PBEsol predicts that Cd4HgS5 (I-4) has a unit-cell volume of 496.5 Å³, a number of formula units Z of 2 and a volume per atom of 24.83 Å³.

r2SCAN gives Pr₃AsSe₂ (Immm) a unit-cell volume (Z = 2) of 332.4 Å³ and a volume per atom of 27.70 Å³.